Simulation summary

| crystal | space group | functional | result |
|---|---|---|---|
| ZnZrN2 | I41/amd | r²SCAN+rVV10 | cell volume V 183.5 Å³; number of formula units Z 4 |
| Ta6WGe7 | C2/m | DFT (PBEsol) | cell volume V (Z = 2) 482.1 Å³; volume per atom 17.22 Å³ |